Computed values

PBEsol gives Ir2P2TeS (P2_1) a volume of the unit cell of 200.0 Å³ and a number of formula units Z of 2. PBEsol predicts that Cd2Ir2Al3Sn (Cm) has a unit cell volume of 286.8 Å³ and a number of atoms in the cell of 16.